{"formula": "magnesium plumbide", "sg": "No. 225", "xc": "PET-OMAD-S (machine-learned potential)", "longitudinal sound speed in the polycrystalline material [km/s]": 3.698, "isotropic aggregate VS [km/s]": 2.176, "Debye temperature from elastic wave velocities [K]": 240.8, "observed": "Debye temperature = 244 K (300 K)"}